[DFT (r2SCAN)] Fe2Se3S (Pm): m_e* along [101] = 1.1 m_0, m_e* along b = 2.7 m_0, effective electron mass at 10° to the [101̄] direction = 5.1 m_0
[r2SCAN+U] As3 Mn3 O12 Sr1 (Imma): effective electron mass in the a direction = 0.64 m_0, electron effective mass along c = 0.89 m_0
[r2SCAN+U] Mg1 Ni1 O3 (Pnma): m_e* along b = 0.85 m_0, electron effective mass along c = 1.1 m_0, effective electron mass in the a direction = 1.2 m_0
[r2SCAN+rVV10] Li1 Sb1 Sr1 (Pnma): m_e* along b = 0.20 m_0, effective electron mass in the a direction = 0.84 m_0, electron effective mass along c = 1.2 m_0
[DFT (r2SCAN)] CsRbRuO4 (P21/m): electron effective mass m_e* at 4° from a = 15 m_0
[r2SCAN+rVV10] C₁₃H₁₀FNO (P1̄): electron effective mass m_e* at 2° from a = 3.1 m_0, effective mass of electrons at an angle of 11° to the crystallographic b axis = 26 m_0, electron effective mass at 11° from the normal to the ab plane = 36 m_0
[DFT (r2SCAN)] F8 K1 Pu1 Sn2 (P1̄): effective electron mass in the a direction = 11 m_0
[DFT (r2SCAN)] O7 Sr2 Ta2 (C2/m): effective electron mass in the a direction = 1.1 m_0, out-of-plane (⊥ ab) electron effective mass m* = 7.3 m_0, m_e* along b = 15 m_0
[r2SCAN+U+rVV10] Ca3Fe2O5Cl2 (I4/mmm): in-plane (ab) electron effective mass = 18 m_0
[r2SCAN+rVV10] C₆H₁₆N₆NiS₂ (P1̄): effective electron mass at 9° to the [11̄0] direction = 0.98 m_0, effective electron mass at 15° to the [011̄] direction = 2.4 m_0, effective electron mass at 22° to the [111] direction = 37 m_0
[r2SCAN+rVV10] Cl8 Ga2 Li1 Na1 (I4̄m2): in-plane (ab) electron effective mass = 0.64 m_0, electron effective mass along c = 0.39 m_0
[DFT (r2SCAN)] Ca1 H6 Na4 (Cmcm): m_e* along b = 0.35 m_0, effective electron mass in the a direction = 0.91 m_0, electron effective mass along c = 2.2 m_0
[r2SCAN+rVV10] C₈H₆BrNS₂ (P2₁): m_e* along b = 3.3 m_0, electron effective mass along c = 11 m_0
[r2SCAN+rVV10] Ac2 I2 Mg1 N2 (I4/mmm): in-plane (ab) electron effective mass = 0.66 m_0, electron effective mass along c = 0.37 m_0
[r2SCAN+rVV10] Cs3RbCu2As2 (Pm): m_e* along b = 0.37 m_0, electron effective mass at 17° from the normal to the ab plane = 0.39 m_0, electron effective mass m_e* at 17° from a = 0.52 m_0
[DFT (r2SCAN)] Ca2 Np1 O5 (Cmcm): effective electron mass in the a direction = 1.8 m_0